Ta2NbN3 (R32, No. 155) by GGA-PBE → cell volume V (hexagonal axes) 196.7 Å³, number of formula units Z 3, volume per atom 10.93 Å³
CdHgSeTe (P3m1) by r²SCAN → volume of the conventional unit cell 129.4 Å³, number of atoms in the cell 4, volume per atom 32.34 Å³
La6Sn2CO (Fm-3m, No. 225) by r²SCAN → conventional cell volume 1086 Å³, number of formula units Z 4
Zn2AlTaN4 (I-4) by r²SCAN → unit-cell volume 191.4 Å³, number of atoms in the cell 16
ordered In0.75Al0.25Sb (Amm2, No. 38) by r²SCAN → unit-cell volume (16 atoms) 538.8 Å³
Nb2C (Pbcn, No. 60) by r²SCAN → conventional cell volume 168.5 Å³, number of atoms in the cell 12
Ta2NbVN4 (P4mm, No. 99) by r²SCAN (remark: not the ground state; doubtful) → cell volume 82.00 Å³, number of formula units Z 1
Fe2Rh8As3P2 (R-3m, No. 166) by GGA-PBE → volume of the unit cell (hexagonal axes, 45 atoms) 666.0 Å³
LiI (P63/mmc, No. 194) by RPBE+D3 → cell volume 108.5 Å³, number of atoms in the cell 4
orthorhombic CaNbO3 by r2SCAN+rVV10 → conventional cell volume 242.6 Å³, number of formula units Z 4
SmScO3 (Pnma) by r²SCAN → volume of the unit cell 253.6 Å³, number of atoms in the cell 20
ordered Ti0.5Zr0.5O2 (P-4m2, No. 115) by vdW-DF-cx → volume of the unit cell 63.10 Å³, number of atoms in the cell 6
AgCu (R-3m) by r²SCAN → unit cell volume (hexagonal axes) 87.22 Å³, number of atoms in the cell 6
PbGe3Se2Te2 (C2/m, No. 12) by GGA-PBEsol → unit cell volume (Z = 2) 406.3 Å³, volume per atom 25.40 Å³
Ca2SnSiTe6 (P-1) by r²SCAN → unit cell volume (80 atoms) 2734 Å³
cubic perovskite RbZnF3 (Pm-3m, No. 221) by r2SCAN+D3(BJ) → cell volume V (Z = 1) 68.53 Å³, volume per atom 13.71 Å³